Simulation summary

Formula	Symmetry	System	Theory	Remark	Result
rhombohedral Sr4ZnRe2O12	R-3m, No. 166	-	DFT (r2SCAN)	-	volume 13 Å³ per atom
tetragonal YNiRhGe2	I-4m2, No. 119	-	DFT (r2SCAN)	-	states at the Fermi level per eV per atom of its element (Y 4d) 0.59; states at the Fermi level per eV per atom of its element (Ni 3d) 0.56; states at the Fermi level per eV per atom of its element (Rh 4d) 0.61; states at the Fermi level per eV per atom of its element (Ge 4s) 0.032; states at the Fermi level per eV per atom of its element (Ge 4p) 0.25
monoclinic TlCaF5	C2/c, No. 15	-	r2SCAN shifted to the HSE06 gap	-	refractive index at long wavelengths 1.50; electronic permittivity 2.24; refractive index at 589 nm 1.51; birefringence at long wavelengths 0.037; birefringence at 589 nm 0.039; Abbe number 48
monoclinic Sb2Se3	P21/m, No. 11	-	r2SCAN + SOC	The undoped crystal's own electrons and holes change the coefficient by 10 μV/K or more up to 10¹⁸ per cm³ at 600 K and up to 10¹⁹ at 900 K, and the second set's often at heavier doping and lower temperature too. Those values hang on the gap, and on giving electrons and holes the same relaxation time. r2SCAN usually makes a gap too narrow. HSE06 gives these bands a gap of 0.42 eV	undoped Seebeck coefficient (third, 300 K) -341 μV/K; undoped Seebeck coefficient (third, 600 K) -226 μV/K; undoped Seebeck coefficient (third, 900 K) -200 μV/K
tetragonal Sc2Sb	P4/nmm, No. 129	-	DFT (r2SCAN)	-	shear modulus 46.9 GPa; Young's modulus 117 GPa; Poisson ratio 0.25; density 5.04 g/cm³; hydrostatic bulk modulus 76.4 GPa; universal anisotropy index 0.31
orthorhombic CeMgRuRh	Pmmm, No. 47	-	DFT (r2SCAN)	-	nearest neighbours (Ce–Ru) 2.78 Å; nearest neighbours (Mg–Rh) 2.78 Å
orthorhombic WAlB	Cmcm, No. 63	electron carriers	r2SCAN + SOC	The undoped crystal's own electrons and holes change the coefficient by 10 μV/K or more up to 10²¹ per cm³ at 300 K, up to 10²¹ at 600 K and up to 10²¹ at 900 K, and the second set's often at heavier doping and lower temperature too. Those values hang on the overlap, and on giving electrons and holes the same relaxation time. r2SCAN can close a real gap. HSE06 gives these bands no gap	Seebeck coefficient at 300 K (doping 1e+18 per cm³) -15 μV/K; Seebeck coefficient at 300 K (doping 1e+19 per cm³) -15 μV/K; Seebeck coefficient at 300 K (doping 1e+20 per cm³) -16 μV/K; Seebeck coefficient at 300 K (doping 1e+21 per cm³) -16 μV/K
MgCu2-type YNi2	-	-	DFT (r2SCAN)	-	mean phonon frequency (Y) 138 cm-1; mean phonon frequency (Ni) 172 cm-1
hexagonal Ti5MnSn3	P63/mcm, No. 193	-	DFT (r2SCAN)	-	formation energy -0.3 eV per atom
hexagonal ZrB3	P-6m2, No. 187	-	DFT (r2SCAN)	-	magnetic moment 0.0 μB per atom
TlLuS2	R-3m	-	r2SCAN + SOC	-	undoped Seebeck coefficient (900 K) 232 μV/K
cubic YSc3O6	Ia-3, No. 206	v_O defect	DD-RSH-CAM	further charges may be stable	zero phonon line (hole capture at charge +1) 4.19 eV; relaxation energy (hole capture at charge +1) 1.23 eV; mean phonon energy (hole capture at charge +1) 57 meV; lower bound on the Huang Rhys factor (hole capture at charge +1) 21.4; classical barrier to nonradiative capture (hole capture at charge +1) 1.79 eV; emission peak if radiative (hole capture at charge +1) 2.96 eV
trigonal Sn3S4Te2	P3m1, No. 156	-	SCAN+rVV10	-	calculated band gap 0.0 eV
La2(CN2)3	C2/m	-	DFT (r2SCAN)	-	density 4.00 g/cm³; energy above competing phases -335 meV/atom; cohesive energy 6.33 eV/atom
BaGa3Al4	P4/mmm	-	DFT (r2SCAN)	-	field gradient Vzz (Ba) 3.12 ×10²¹ V/m²; field gradient's asymmetry (Ba) 0.00; quadrupole coupling size (Ba) 17.8 MHz; highest NQR line (Ba) 8.89 MHz; field gradient Vzz (Al) -1.74 ×10²¹ V/m²; field gradient's asymmetry (Al) 0.29
cubic Mg2Hf3O8	P4332, No. 212	-	DFT (r2SCAN)	-	shear modulus 53 GPa; Young's modulus 137 GPa
monoclinic K2NaAcBr6	P21/c, No. 14	-	r2SCAN+rVV10	-	field gradient Vzz (K) -0.91 ×10²¹ V/m²; field gradient's asymmetry (K) 0.70; quadrupole coupling size (K) 1.32 MHz; highest NQR line (K) 0.712 MHz; field gradient Vzz (Na) 0.151 ×10²¹ V/m²; field gradient's asymmetry (Na) 0.55
monoclinic Cs3PaSe3	C2/m, No. 12	-	r2SCAN+rVV10	-	volume 42 Å³ per atom
tetragonal Ca2MnPt7P3	I-4m2, No. 119	-	DFT (r2SCAN)	-	states at the Fermi level per eV per atom of its element (Ca 3d) 0.13; states at the Fermi level per eV per atom of its element (Mn 3d) 0.11; states at the Fermi level per eV per atom of its element (Pt 5d) 0.28; states at the Fermi level per eV per atom of its element (P 3p) 0.32
MgHgZn2Se4	I-42m	-	G0W0 with spin-orbit coupling	-	calculated band gap 2.2 eV
orthorhombic LaY2Ag4Sn4	Immm, No. 71	-	DFT (r2SCAN)	-	nearest neighbours (Ag–Sn) 2.76 Å; nearest neighbours (Y–Sn) 3.26 Å; nearest neighbours (La–Sn) 3.27 Å
B2 RuAl	Pm-3m, No. 221	Be_Al defect, x_Be = 12.5%	PBEsol+DMFT	-	largest lasting moment of a d shell in the paramagnet 0.151 μB; largest instantaneous moment of a d shell 1.417 μB
cubic Y2O3	Ia-3, No. 206	Ge_Y defect	PBE0	some electrons of Ge_Y(-2) may be the host's own; some electrons of Ge_Y(-3) may be the host's own	transition level above valence band (-2/-3) 5.68 eV
tetragonal SrMgRhZn2	P4/mmm, No. 123	-	DFT (r2SCAN)	-	nearest neighbours (Mg–Rh) 2.42 Å; nearest neighbours (Rh–Zn) 2.43 Å; nearest neighbours (Sr–Zn) 3.43 Å
tetragonal Cu2ZnSiSe4	I-4, No. 82	-	DFT (r2SCAN)	-	rms displacement along one axis at 298 K (Cu) 0.127 Å; rms displacement along one axis at 298 K (Zn) 0.112 Å; rms displacement along one axis at 298 K (Si) 0.088 Å; rms displacement along one axis at 298 K (Se) 0.094 Å
rhombohedral AcScO3	R-3c, No. 167	-	r2SCANh	without LO-TO splitting	highest zone-center phonon 709 cm⁻¹
V2BeSi3	C2221	spin-orbit: if heavy	isotropic Eliashberg theory in r2SCAN	-	superconducting temperature by isotropic Eliashberg theory in r2SCAN, with any correction for spin-orbit coupling 0.0 K
monoclinic MgFeO(PO4)	Cc, No. 9	-	r2SCAN+U	-	electrons per atom (filled shells, Fe 3d) 5.6; band centre from the valence band top (filled shells, Fe 3d) -5.68 eV; electrons per atom (filled shells, P 3p) 1.0; band centre from the valence band top (filled shells, P 3p) -6.01 eV; electrons per atom (filled shells, O 2p) 5.2; band centre from the valence band top (filled shells, O 2p) -3.46 eV
YBiTe3	R3m	-	r2SCAN and r2SCAN+rVV10	signs depend on the cell's orientation	Pockels coefficient (r33) 20.7 pm/V; Pockels coefficient (r22) -10.1 pm/V; Pockels coefficient (r51) -7.58 pm/V; Pockels coefficient (r13) 0.02 pm/V
cubic PdGa(110) grown on cubic TmAu(110)	-	-	r2SCAN+rVV10	-	work of separation 3.00 J/m²; shortest distance across 2.65 Å; contact potential 0.96 eV
hexagonal ScAuSn	P63mc, No. 186	-	DFT (r2SCAN)	-	states at the Fermi level per eV per atom of its element (Sc 3d) 0.32; states at the Fermi level per eV per atom of its element (Au 5d) 0.034; states at the Fermi level per eV per atom of its element (Sn 5s) 0.003; states at the Fermi level per eV per atom of its element (Sn 5p) 0.062
MnFeB2	Amm2	+3% biaxial strain in the (001) plane	DFT (r2SCAN)	-	lowest optical phonon at the zone centre (negative if imaginary) 203.2 cm⁻¹